{"formula": "CrSb(SeO₃)₄", "sg": "P2₁/c, No. 14", "xc": "r2SCAN+U", "elastic constant (C46) [GPa]": -3.4}